{"formula": "tetragonal CoGe2", "sg": "I4/mcm, No. 140", "xc": "DFT-r2SCAN", "phonon free energy at 50 K [meV per atom]": 31, "phonon free energy at 100 K [meV per atom]": 27, "phonon free energy at 200 K [meV per atom]": 9, "phonon free energy at 298 K [meV per atom]": -20, "phonon free energy at 600 K [meV per atom]": -152, "phonon free energy at 1000 K [meV per atom]": -386}
{"formula": "Hg2Br3I", "sg": "Cm", "xc": "DFT (LDA)", "computed E_g [eV]": 1.20}